Pt5B2 [C2/c]; r²SCAN; plasma frequency 3.57 eV; root-mean-square Fermi velocity 4.52 ×10⁵ m/s; resistivity–mean free path product (ρλ) 18.5 ×10⁻¹⁶ Ω m²; smallest principal plasma frequency 3.18 eV; largest principal value of ωp 3.79 eV; resistivity scaling figure of merit ρλ for the best axis 16.3 ×10⁻¹⁶ Ω m²
La2AgAl2 [C2/m]; r²SCAN; plasma frequency 2.68 eV; root-mean-square Fermi velocity 3.48 ×10⁵ m/s; resistivity–mean free path product (ρλ) 25.5 ×10⁻¹⁶ Ω m²; smallest principal plasma frequency 2.48 eV; largest principal value of ωp 2.92 eV; resistivity scaling figure of merit ρλ for the best axis 22.1 ×10⁻¹⁶ Ω m²
SmCdGa [P-62m, No. 189]; r²SCAN; plasma frequency 1.52 eV; root-mean-square Fermi velocity 4.04 ×10⁵ m/s; resistivity–mean free path product (ρλ) 91.0 ×10⁻¹⁶ Ω m²; smallest principal plasma frequency 1.09 eV; largest principal value of ωp 2.14 eV; resistivity scaling figure of merit ρλ for the best axis 48.9 ×10⁻¹⁶ Ω m²
Y3Rh2Sn3 [Cmcm, No. 63]; r²SCAN; plasma frequency 2.85 eV; root-mean-square Fermi velocity 3.66 ×10⁵ m/s; resistivity–mean free path product (ρλ) 24.5 ×10⁻¹⁶ Ω m²; smallest principal plasma frequency 2.21 eV; largest principal value of ωp 3.76 eV; resistivity scaling figure of merit ρλ for the best axis 16.2 ×10⁻¹⁶ Ω m²
Ni2Ru2Ir [P21/m]; r²SCAN; plasma frequency 3.48 eV; root-mean-square Fermi velocity 2.21 ×10⁵ m/s; resistivity–mean free path product (ρλ) 9.78 ×10⁻¹⁶ Ω m²; smallest principal plasma frequency 2.93 eV; largest principal value of ωp 3.77 eV; resistivity scaling figure of merit ρλ for the best axis 8.18 ×10⁻¹⁶ Ω m²
SrPtIn [Pnma]; r²SCAN; plasma frequency 3.89 eV; root-mean-square Fermi velocity 5.48 ×10⁵ m/s; resistivity–mean free path product (ρλ) 19.1 ×10⁻¹⁶ Ω m²; smallest principal plasma frequency 3.40 eV; largest principal value of ωp 4.69 eV; resistivity scaling figure of merit ρλ for the best axis 12.8 ×10⁻¹⁶ Ω m²
DyCr4Al8 [I4/mmm, No. 139]; r²SCAN; plasma frequency 2.17 eV; root-mean-square Fermi velocity 3.29 ×10⁵ m/s; resistivity–mean free path product (ρλ) 35.9 ×10⁻¹⁶ Ω m²; smallest principal plasma frequency 1.60 eV; largest principal value of ωp 2.40 eV; resistivity scaling figure of merit ρλ for the best axis 29.9 ×10⁻¹⁶ Ω m²
Pd3PtSi2 [Pmc21]; r²SCAN; plasma frequency 3.91 eV; root-mean-square Fermi velocity 6.94 ×10⁵ m/s; resistivity–mean free path product (ρλ) 23.2 ×10⁻¹⁶ Ω m²; smallest principal plasma frequency 3.30 eV; largest principal value of ωp 4.27 eV; resistivity scaling figure of merit ρλ for the best axis 19.2 ×10⁻¹⁶ Ω m²
CoNi8Cu2 [C2/m, No. 12]; r²SCAN; plasma frequency 5.61 eV; root-mean-square Fermi velocity 3.83 ×10⁵ m/s; resistivity–mean free path product (ρλ) 9.23 ×10⁻¹⁶ Ω m²; smallest principal plasma frequency 5.53 eV; largest principal value of ωp 5.77 eV; resistivity scaling figure of merit ρλ for the best axis 8.85 ×10⁻¹⁶ Ω m²
Zr4Ga2CN [P-3m1, No. 164]; r²SCAN; plasma frequency 3.51 eV; root-mean-square Fermi velocity 4.90 ×10⁵ m/s; resistivity–mean free path product (ρλ) 21.0 ×10⁻¹⁶ Ω m²; smallest principal plasma frequency 2.77 eV; largest principal value of ωp 3.83 eV; resistivity scaling figure of merit ρλ for the best axis 18.2 ×10⁻¹⁶ Ω m²
Ti2VTe6 [C2/m, No. 12]; r2SCAN+rVV10; plasma frequency 2.13 eV; root-mean-square Fermi velocity 3.98 ×10⁵ m/s; resistivity–mean free path product (ρλ) 48.1 ×10⁻¹⁶ Ω m²; smallest principal plasma frequency 1.43 eV; largest principal value of ωp 2.68 eV; resistivity scaling figure of merit ρλ for the best axis 29.4 ×10⁻¹⁶ Ω m²
ZrPdAuZn [F-43m]; r²SCAN; plasma frequency 5.37 eV; root-mean-square Fermi velocity 5.70 ×10⁵ m/s; resistivity–mean free path product (ρλ) 10.2 ×10⁻¹⁶ Ω m²
La3MgFe8 [R3m, No. 160]; r²SCAN; plasma frequency 2.10 eV; root-mean-square Fermi velocity 1.97 ×10⁵ m/s; resistivity–mean free path product (ρλ) 26.4 ×10⁻¹⁶ Ω m²; smallest principal plasma frequency 1.82 eV; largest principal value of ωp 2.23 eV; resistivity scaling figure of merit ρλ for the best axis 23.6 ×10⁻¹⁶ Ω m²
Sr3Rh7Zn2 [R-3m, No. 166]; r²SCAN; plasma frequency 3.09 eV; root-mean-square Fermi velocity 2.96 ×10⁵ m/s; resistivity–mean free path product (ρλ) 16.5 ×10⁻¹⁶ Ω m²; smallest principal plasma frequency 1.77 eV; largest principal value of ωp 3.57 eV; resistivity scaling figure of merit ρλ for the best axis 12.5 ×10⁻¹⁶ Ω m²
Mg2IrPd [P4/mmm, No. 123]; r²SCAN; plasma frequency 5.85 eV; root-mean-square Fermi velocity 8.33 ×10⁵ m/s; resistivity–mean free path product (ρλ) 12.5 ×10⁻¹⁶ Ω m²; smallest principal plasma frequency 5.24 eV; largest principal value of ωp 6.13 eV; resistivity scaling figure of merit ρλ for the best axis 11.5 ×10⁻¹⁶ Ω m²
WPd12Sn3 [P4/mmm, No. 123]; r²SCAN; plasma frequency 2.50 eV; root-mean-square Fermi velocity 3.40 ×10⁵ m/s; resistivity–mean free path product (ρλ) 28.8 ×10⁻¹⁶ Ω m²; smallest principal plasma frequency 1.65 eV; largest principal value of ωp 2.83 eV; resistivity scaling figure of merit ρλ for the best axis 22.9 ×10⁻¹⁶ Ω m²
Y3Cu2Ga7 [Cmmm, No. 65]; r²SCAN; plasma frequency 4.60 eV; root-mean-square Fermi velocity 6.31 ×10⁵ m/s; resistivity–mean free path product (ρλ) 15.7 ×10⁻¹⁶ Ω m²; smallest principal plasma frequency 2.60 eV; largest principal value of ωp 5.53 eV; resistivity scaling figure of merit ρλ for the best axis 11.5 ×10⁻¹⁶ Ω m²
ScZr9O20 [P1, No. 1]; r²SCAN; plasma frequency 0.81 eV; root-mean-square Fermi velocity 1.16 ×10⁵ m/s; resistivity–mean free path product (ρλ) 98.7 ×10⁻¹⁶ Ω m²; smallest principal plasma frequency 0.45 eV; largest principal value of ωp 1.22 eV; resistivity scaling figure of merit ρλ for the best axis 48.1 ×10⁻¹⁶ Ω m²
Cu6AgGa6 [Immm]; r²SCAN; plasma frequency 5.07 eV; root-mean-square Fermi velocity 6.87 ×10⁵ m/s; resistivity–mean free path product (ρλ) 14.3 ×10⁻¹⁶ Ω m²; smallest principal plasma frequency 4.62 eV; largest principal value of ωp 5.56 eV; resistivity scaling figure of merit ρλ for the best axis 12.9 ×10⁻¹⁶ Ω m²
Am2OI3 [C2/m, No. 12]; r2SCAN+rVV10; plasma frequency 0.41 eV; root-mean-square Fermi velocity 0.53 ×10⁵ m/s; resistivity–mean free path product (ρλ) 173 ×10⁻¹⁶ Ω m²; smallest principal plasma frequency 0.22 eV; largest principal value of ωp 0.55 eV; resistivity scaling figure of merit ρλ for the best axis 106 ×10⁻¹⁶ Ω m²
La12Ni2Ir5 [C2/m, No. 12]; r²SCAN; plasma frequency 1.79 eV; root-mean-square Fermi velocity 2.14 ×10⁵ m/s; resistivity–mean free path product (ρλ) 35.5 ×10⁻¹⁶ Ω m²; smallest principal plasma frequency 1.58 eV; largest principal value of ωp 2.00 eV; resistivity scaling figure of merit ρλ for the best axis 29.6 ×10⁻¹⁶ Ω m²
DyScSb [P4/nmm, No. 129]; r2SCAN+rVV10; plasma frequency 2.98 eV; root-mean-square Fermi velocity 3.69 ×10⁵ m/s; resistivity–mean free path product (ρλ) 21.3 ×10⁻¹⁶ Ω m²; smallest principal plasma frequency 1.69 eV; largest principal value of ωp 3.45 eV; resistivity scaling figure of merit ρλ for the best axis 16.1 ×10⁻¹⁶ Ω m²
Ti2Pt2Cu2InAl [P-4m2, No. 115]; r²SCAN; plasma frequency 2.22 eV; root-mean-square Fermi velocity 2.48 ×10⁵ m/s; resistivity–mean free path product (ρλ) 27.7 ×10⁻¹⁶ Ω m²; smallest principal plasma frequency 1.93 eV; largest principal value of ωp 2.35 eV; resistivity scaling figure of merit ρλ for the best axis 26.1 ×10⁻¹⁶ Ω m²
ScRhGa4 [Cmcm]; r²SCAN; plasma frequency 4.68 eV; root-mean-square Fermi velocity 6.81 ×10⁵ m/s; resistivity–mean free path product (ρλ) 16.1 ×10⁻¹⁶ Ω m²; smallest principal plasma frequency 3.33 eV; largest principal value of ωp 5.82 eV; resistivity scaling figure of merit ρλ for the best axis 10.4 ×10⁻¹⁶ Ω m²
Y4BiSbSe2 [P2/m]; r2SCAN+rVV10; plasma frequency 3.92 eV; root-mean-square Fermi velocity 6.37 ×10⁵ m/s; resistivity–mean free path product (ρλ) 21.4 ×10⁻¹⁶ Ω m²; smallest principal plasma frequency 3.88 eV; largest principal value of ωp 3.99 eV; resistivity scaling figure of merit ρλ for the best axis 20.9 ×10⁻¹⁶ Ω m²
ZnSi2P3 [Imm2]; r²SCAN; plasma frequency 4.30 eV; root-mean-square Fermi velocity 8.55 ×10⁵ m/s; resistivity–mean free path product (ρλ) 25.5 ×10⁻¹⁶ Ω m²; smallest principal plasma frequency 1.14 eV; largest principal value of ωp 7.22 eV; resistivity scaling figure of merit ρλ for the best axis 9.32 ×10⁻¹⁶ Ω m²
ZrCo3P2 [C2/m, No. 12]; r²SCAN; plasma frequency 1.59 eV; root-mean-square Fermi velocity 1.78 ×10⁵ m/s; resistivity–mean free path product (ρλ) 39.0 ×10⁻¹⁶ Ω m²; smallest principal plasma frequency 1.07 eV; largest principal value of ωp 1.96 eV; resistivity scaling figure of merit ρλ for the best axis 27.8 ×10⁻¹⁶ Ω m²
Y3PdPt2In3 [P-62m, No. 189]; r²SCAN; plasma frequency 3.99 eV; root-mean-square Fermi velocity 4.12 ×10⁵ m/s; resistivity–mean free path product (ρλ) 15.7 ×10⁻¹⁶ Ω m²; smallest principal plasma frequency 3.11 eV; largest principal value of ωp 5.33 eV; resistivity scaling figure of merit ρλ for the best axis 9.34 ×10⁻¹⁶ Ω m²
Sr3PdAu3 [C2/m, No. 12]; r²SCAN; plasma frequency 3.03 eV; root-mean-square Fermi velocity 5.04 ×10⁵ m/s; resistivity–mean free path product (ρλ) 29.8 ×10⁻¹⁶ Ω m²; smallest principal plasma frequency 2.77 eV; largest principal value of ωp 3.28 eV; resistivity scaling figure of merit ρλ for the best axis 26.8 ×10⁻¹⁶ Ω m²
Sc5Zr4 [I4/mmm, No. 139]; r²SCAN; plasma frequency 2.13 eV; root-mean-square Fermi velocity 1.92 ×10⁵ m/s; resistivity–mean free path product (ρλ) 22.5 ×10⁻¹⁶ Ω m²
Y6C2O2N [C2/m, No. 12]; r²SCAN; plasma frequency 2.76 eV; root-mean-square Fermi velocity 4.80 ×10⁵ m/s; resistivity–mean free path product (ρλ) 32.2 ×10⁻¹⁶ Ω m²; smallest principal plasma frequency 2.54 eV; largest principal value of ωp 2.98 eV; resistivity scaling figure of merit ρλ for the best axis 27.5 ×10⁻¹⁶ Ω m²
SrRu2C2 [Fddd]; r²SCAN; plasma frequency 2.60 eV; root-mean-square Fermi velocity 4.58 ×10⁵ m/s; resistivity–mean free path product (ρλ) 34.6 ×10⁻¹⁶ Ω m²; smallest principal plasma frequency 1.98 eV; largest principal value of ωp 3.18 eV; resistivity scaling figure of merit ρλ for the best axis 23.3 ×10⁻¹⁶ Ω m²